DFT results

Rb2PdCl3I [Amm2] was studied in WC (remark: doubtful), where its hole mass (harmonic mean over directions) equals 2.188 m_e.
Within r²SCAN+D3(BJ), CaAgSI [R-3m] is found to have a hole mass (harmonic mean over directions) of 1.179 m_e.
Sr2CN2H2 [P-3m1] was studied in DFT-r2SCAN, where its hole mass (harmonic mean over directions) equals 1.336 m_e, its shear modulus (Hill average) equals 11.99 GPa, its Young's modulus (Hill average) equals 33.27 GPa, its elastic constant C11 equals 78.51 GPa and its elastic constant C12 equals 27.58 GPa.
Rb3AgI2 [Immm] was studied in WC, where its hole mass (harmonic mean over directions) equals 1.884 m_e.
Within GLLB-SC, Ga4SiC4 [P63mc] (-0.75% (0001) biaxial strain) is found to have a hole mass (harmonic mean over directions) of 0.580 m_e.
LaInSe2 [P21] was studied in rMS-RPBEl (remark: doubtful: the gap is so narrow that the bands may be inverted), where its hole mass (harmonic mean over directions) equals 0.206 m_e.
Mg2BeCd3S6 [P3m1] was studied in DFT-PBEsol, where its hole mass (harmonic mean over directions) equals 0.494 m_e, its shear modulus (Hill average) equals 16.97 GPa, its Young's modulus (Hill average) equals 46.71 GPa, its elastic constant C11 equals 82.98 GPa and its elastic constant C12 equals 50.61 GPa.
Li2RaSiS4 [I-42m] was studied in DFT-PBEsol, where its hole mass (harmonic mean over directions) equals 0.992 m_e, its shear modulus (Hill average) equals 20.64 GPa, its Young's modulus (Hill average) equals 53.56 GPa, its elastic constant C11 equals 73.74 GPa and its elastic constant C12 equals 37.02 GPa.